First-principles data

Calculations on Cr on Ga's site in Ga4GeSb2Te (space group I-42m) with r²SCAN+rVV10 with HSE06 band edges yield a no. of unpaired e⁻ (charge 0) of 3 and a no. of unpaired e⁻ (charge -1) of 4.

With r²SCAN, we obtain for ordered Zr1.5Ti0.5Ge (space group Fmm2, no. 42) a formation energy from the elements of -0.74 eV/atom.

With r²SCAN, we obtain for Co2AuSi4 (space group R-3m, no. 166) a formation energy from the elements of -0.28 eV/atom.

With r²SCAN+rVV10, we obtain for Na2ReCl6 (space group R-3, no. 148) a K/μ of 1.67, a P-wave velocity V_P of 2.89 km s⁻¹, a transverse speed of sound of 1.67 km s⁻¹, an average sound velocity of 1.85 km s⁻¹, a Debye temperature of 191 K and a minimum lattice thermal conductivity of 0.42 W m⁻¹ K⁻¹.